Computed values

formula  space group  method  formation enthalpy [eV per atom]
L10 CuNi  -  DFT (LDA)  0.05
LuBi(BO3)2  P312  DFT (r2SCAN)  -2.63
W2MoTe2Se4  Amm2  r2SCAN+D4  -0.46
Ca2Ga3Al  P-6m2  DFT (r2SCAN)  -0.51